First-principles data

r²SCAN shifted to the HSE06 gap gives K2RaAm2O7 (space group I4/mmm) an ordinary-ray index of refraction at a wavelength of 589 nm of 2.19 and a real part of the refractive index for E ∥ c at 589 nm of 2.23.
r2SCAN meta-GGA predicts that Cu1 Eu1 F1 S1 (space group P4/nmm, No. 129) has a magnetization of 1.25 T.
HSE06 hybrid DFT gives Al2 Cu1 Ru1 (space group P6_3mc, No. 186) a formation enthalpy of -0.37 eV/atom.
r2SCAN meta-GGA predicts that Al2 V1 W5 (space group P-4m2, No. 115) has an absolute value of eQV_zz/h at the aluminum nucleus of 1.83 MHz and a highest-frequency Al NQR line of 0.495 MHz.
HSE06 hybrid DFT predicts that Fr2 O3 Pb1 (space group Cmcm, No. 63) has a calculated minimum direct band gap of 2.62 eV, a calculated electronic band gap E_g with SOC included of 2.60 eV and a calculated smallest direct gap including spin–orbit coupling (SOC) of 2.61 eV.
r²SCAN+rVV10 gives Fr2PbBi2 (space group C2/m) a V_zz at the Pb nucleus of 11.4 ×10²¹ V/m² and an EFG asymmetry parameter η at the Pb site of 0.81.
r2SCAN meta-GGA predicts that CoRhAs6 (space group C2/m) has a density of states at the Fermi level of 0.005 per eV per atom.
r²SCAN with spin–orbit coupling gives free carriers (electrons) in Ag2 Al1 B1 Se4 (space group I-4, No. 82) a maximum S²σ/τ at 900 K for abs(S) ≥ 100 μV/K of 7.8 ×10¹⁰ W/(m K² s).
r²SCAN+U+rVV10 predicts that ordered Rb0.5Li0.5FeI4 (space group P-3, No. 147) has a conduction-band effective mass parallel to the ab plane of 8.6 m_e and a conduction-band effective mass along c of 27 m_e.
HSE06 hybrid DFT gives WAlO4 (space group C2/m) (+0.5% biaxial strain in the (010) plane) a lowest ω_opt(Γ) (< 0 if imaginary) of 158.2 cm-1.
r2SCAN meta-GGA gives Ag5 Cu2 (space group I4/mmm, No. 139) an orbital-resolved DOS at E_F for Cu 3d (eV⁻¹ per Cu atom) of 0.085 and an orbital-resolved DOS at E_F for Ag 4d (eV⁻¹ per Ag atom) of 0.040.
r2SCAN meta-GGA gives Co1 La2 Mg1 Zn1 (space group P4/mmm, No. 123) an unscreened intraband plasma energy of 3.51 eV, an unscreened plasma energy (minimum over polarisation directions) of 3.28 eV, a first (lowest) plasmon energy of 11.35 eV, a LSPR quality factor −ε′/ε″ (λ = 633 nm) of 0.46, a percentage of solar radiation absorbed by an opaque slab of 38 % and a T_lum (film thickness 10 nm) of 32 %.
r²SCAN+rVV10 predicts that chalcopyrite silver selenogallate (space group I-42d, No. 122) has a P_sp of 0.0 μC cm⁻².
DFT-LDA gives wurtzite GaN (space group P63mc) a lowest ω_opt(Γ) (< 0 if imaginary) of 137.5 cm-1.
r²SCAN+rVV10 gives Cs3 I8 Mg1 Na3 (space group R-3m, No. 166) an energy above hull (E_hull) of 62 meV/atom, a cohesive energy per atom of 2.78 eV/atom, a crystallographic density D_x of 3.81 g/cc and a formation energy with SOC of -1.485 eV/atom.
r2SCAN meta-GGA gives Ni5Zn2Si (space group I4/mmm) an ε″ (interband, 3 eV) of 8.8 and an ε″ (interband, 5 eV) of 11.
r²SCAN+rVV10 gives a LaRh2(110)/ZrGeTe4(010) stack (remark: this method failed a lab check: work of separation) an ideal work of separation of 1.68 J/m2.
HSE06 hybrid DFT gives Hf substituting for In next to Li substituting for Zn (Hf_{In}–Li_{Zn}) in indium gallium zinc oxide (InGaZnO4) (space group P2/m, No. 10) (atomically ordered alloy) (remark: shallow levels aren't counted) a highest stable q of 2 e and a lowest stable q of 0 e.
r2SCAN meta-GGA predicts that the (01-12) surface plane of Ba1 Cu1 Ir2 (space group R3m, No. 160) (top layer BaIr, then Ir) has an electron work function of 2.84 eV.
r²SCAN with spin–orbit coupling predicts that holes in β-TeI (space group C2/m) (remark: The undoped crystal's own electrons and holes change the coefficient by 10 μV/K or more up to 10¹⁸ per cm³ at 600 K and up to 10¹⁹ at 900 K, and the second set's often at heavier doping and lower temperature too. Those values, of which some even have their sign reversed, hang on the gap, and on giving electrons and holes the same relaxation time. r2SCAN usually makes a gap too narrow) has a S (600 K, doping 1e+18 cm⁻³) of 622 uV/K, a S (600 K, doping 1e+19 cm⁻³) of 481 uV/K, a S (600 K, doping 1e+20 cm⁻³) of 286 uV/K and a S (600 K, doping 1e+21 cm⁻³) of 110 uV/K.
HSE06 hybrid DFT gives Al1 In2 N3 Ti6 (space group C2/m, No. 12) a density of states N(E) averaged over approximately E_F ± 0.4 eV of 0.343 states/eV per atom, a highest Γ-point phonon frequency of the simulation cell of 619.5 cm-1 and an E_mix (ref. Ti2InN and Ti2AlN, both R-3m) of 3.986 meV/atom.
HSE06 hybrid DFT predicts that Ga substituting for Si next to a H interstitial (Ga_{Si}–H_{i}) in alpha-quartz silicon(IV) oxide (space group P3_221, No. 154) has a total magnetization for charge state q = +1 of 1 Bohr magnetons, a total magnetization for charge state q = 0 of 0 Bohr magnetons and a total magnetization for charge state q = -2 of 0 Bohr magnetons.
the study of a defect (r²SCAN, against HSE06's band edges) predicts that Cd on In's site in Li5Ag4AuSc6In4O20 (space group C2/m) has a defect formation energy at mid-gap under the most favorable growth conditions of -0.36 eV.
HSE06 hybrid DFT gives CoFe3In3SnO12 (space group P63mc) a volume of 11.8 Å^3/atom.
r2SCAN meta-GGA predicts that yttrium orthoscandate (YScO3) (space group R-3, No. 148) has an elastic stiffness constant C15 of 15.3 GPa.
r²SCAN with spin–orbit coupling predicts that C8H10Cu2I3NO2 (space group P-1, No. 2) has a magnitude of the valence-band spin splitting of 0.00 meV, a valence-band linear Rashba/Dresselhaus spin-splitting coefficient of 0.00 eV Å, a conduction-band spin splitting of 0.00 meV and a spin-splitting coefficient α_CB of 0.00 eV Å.
a learned potential gives amorphous Si73Sc27 oxide a dens. of 2.531 g/cc, a total atomic number density of 69.872 atoms/nm³ and a mean cationic coordination number of 4.373.
a learned potential gives glassy Al2O3-SiO2-MgO-La2O3 (molar ratio 23.8:34:29.9:12.2) a dens. of 3.557 g/cc, a total atomic number density of 75.848 atoms/nm³ and a mean cationic coordination number of 4.833.
rSCAN predicts that Ba1 Ge2 Pt1 (space group R-3m, No. 166) has a density of states N(E) averaged over approximately E_F ± 0.2 eV of 0.352 states/eV per atom and a mean Fermi velocity ⟨v_F⟩ of 6.281 10⁵ m/s.
r²SCAN with HSE06 band edges predicts that Cr substituting for Sb (Cr_{Sb}) in kyawthuite (bismuth antimonate) has a zero-phonon transition energy for hole capture by the q = -2 defect of 2.38 eV, a structural relaxation energy after a defect of charge -2 captures a hole of 0.67 eV, an average phonon energy ⟨ħω⟩ for hole trapping at a defect of charge -2 of 68 meV, a lower bound to the Huang-Rhys S factor for hole capture at a centre in charge state -2 of 9.9, a classical barrier height E_b for nonradiative h⁺ capture at q = -2 of 1.09 eV and a PL band maximum ħω_max for radiative capture of a VBM hole in charge state -2 of 1.71 eV.
r2SCAN meta-GGA gives Au1 Ca1 (space group Pnma, No. 62) a wavelength of the reflectance dip of 450 nm and a reflectance R(λ_dip) of 37 %.
r²SCAN with HSE06 band edges predicts that a missing O atom (v_{O}) in two-layer pseudowollastonite (monocalcium silicate) (8f (0.23, 0.4, 0.39), growth conditions giving the lowest defect formation energy) (remark: further charges may be stable) has an E_form (E_F at midgap) of 1.07 eV.